DFT results

According to BEEF-vdW, Al4P3Sb (P-4m2) has a cell volume V of 183.7 Å³ and a number of atoms in the cell of 8.

According to r2SCAN meta-GGA, Li2MgSiS4 (Pmn21) has a cell volume V of 322.4 Å³, a number of atoms in the cell of 16 and a volume per atom of 20.15 Å³.

At the TPSS level, TiNbSi2 (Pmc21) shows a cell volume V (8 atoms) of 120.0 Å³.

At the optB86b-vdW level, Zr2Ga (I4/mcm) shows a cell volume V of 240.5 Å³, a number of atoms in the cell of 12 and a volume per atom of 20.04 Å³.

At the MACE-MPA-0 (machine-learned potential) level, MgBaLi₂P₂O₈ (P3̄) shows a cell volume V of 161.8 Å³, a number of atoms in the cell of 14 and a volume per atom of 11.56 Å³.

At the r2SCAN meta-GGA level, Mo₂BiS₂ (P2₁/m) shows a cell volume V (10 atoms) of 202.3 Å³ and a volume per atom of 20.23 Å³.

At the r2SCAN meta-GGA level, FeRu2RhAl5 (Cmcm) shows a cell volume V (Z = 4) of 479.2 Å³.

According to DFT (PBEsol), Cu₂GeSTeSe (P1) has a cell volume V (6 atoms) of 130.3 Å³ and a volume per atom of 21.72 Å³.

At the r2SCAN meta-GGA level, Ge₁₁RuSi₁₂O₄₈ (C2) shows a cell volume V of 1884 Å³ and a number of formula units Z of 2.

At the r2SCAN-L level, Hf2MoIn (P4/mmm) shows a cell volume V of 80.08 Å³ and a number of atoms in the cell of 4.

At the SevenNet-0 (machine-learned potential) level, Al₂Ag₂PtPdY₆Mg₆ (P6̄) shows a cell volume V (Z = 1) of 413.4 Å³ and a volume per atom of 22.97 Å³.

According to r2SCAN+rVV10, Nb₄Cu₄LiCs₁₀AsTe₂₀ (C2) has a cell volume V (80 atoms) of 2998 Å³.

According to r2SCAN meta-GGA, PbPd₂Ba₅ (I4/mcm) has a cell volume V of 1229 Å³, a number of atoms in the cell of 32 and a volume per atom of 38.42 Å³.

According to r2SCAN meta-GGA, perovskite-type Rh₃ScB has a cell volume V of 68.50 Å³, a number of formula units Z of 1 and a volume per atom of 13.70 Å³.

According to r2SCAN+rVV10, RbPtPb3 (P63/mmc) has a cell volume V (Z = 2) of 304.1 Å³.

At the r2SCAN meta-GGA level, Mg₇Sr₂As₆ (P3̄1m) shows a cell volume V of 358.8 Å³, a number of atoms in the cell of 15 and a volume per atom of 23.92 Å³.

According to DFT (PBE), β′-AgZn (Pm-3m) has a cell volume V (2 atoms) of 32.07 Å³.

According to r2SCAN+rVV10, SiSeF₈ (P3̄) has a cell volume V of 1097 Å³ and a number of atoms in the cell of 80.

At the optPBE-vdW level, TiTe3 (P21/m) shows a cell volume V (8 atoms) of 227.9 Å³.

At the r2SCAN meta-GGA level, Y6RuSn2 (P-62m) shows a cell volume V (9 atoms) of 249.0 Å³.

At the DFT (PBE) level, Fe₁₇Lu₂C₃ (R3̄m) shows a cell volume V (hexagonal axes, 66 atoms) of 790.7 Å³.

At the BLYP level, SnMnCs₂Te₄ (Fddd) shows a cell volume V (Z = 8) of 2978 Å³.

At the HSEsol level, LuTaO4 (Cmc21) shows a cell volume V of 306.0 Å³, a number of formula units Z of 4 and a volume per atom of 12.75 Å³.

At the DFT (PBEsol) level, Cu₂Y₂Sr₂SeSTe₄ (Amm2) shows a cell volume V of 620.5 Å³, a number of atoms in the cell of 24 and a volume per atom of 25.85 Å³.